| compound | symmetry | system | theory | remark | highest phonon wavenumber at q = 0 (without LO–TO splitting) [cm^-1] |
|---|---|---|---|---|---|
| monoclinic CuAlSTe | Cc | - | r2SCAN meta-GGA | without LO-TO splitting | 413 |
| monoclinic Ag4SiGeTe6 | Cm | - | r2SCAN meta-GGA | without LO-TO splitting | 353 |
| cubic TaNiAgAl | F-43m | - | HSE06 hybrid DFT | without LO-TO splitting | 305 |
| tetragonal TiNiPd2 | P4/mmm | at 9 GPa | DFT (PBEsol) | without LO-TO splitting | 257 |
| monoclinic NH4Ga(NH3)F4 | C2/m | - | r2SCAN+rVV10 | has imaginary modes; without LO-TO splitting | 3575 |
| tetragonal MgSc2Pd3 | P4/mmm | +3.6% strain applied along the [110] axis | HSE06 hybrid DFT | without LO-TO splitting | 285 |
| rhombohedral LuZnPO | R-3m | - | r2SCAN meta-GGA | without LO-TO splitting | 490 |
| monoclinic ordered Cd0.5Hg0.5Se | Cm | - | DFT (PBEsol) | without LO-TO splitting | 181 |